La<sub>6</sub>CTe<sub>5</sub> in C2/m
functional: r²SCAN+rVV10
volume of the unit cell (24 atoms): 758.2 Å³

Hg<sub>4</sub>SiGe<sub>3</sub>Te<sub>4</sub> in P3m1
functional: PET-OMat-S (machine-learned potential)
unit cell volume: 355.1 Å³
number of formula units Z: 1
volume per atom: 29.59 Å³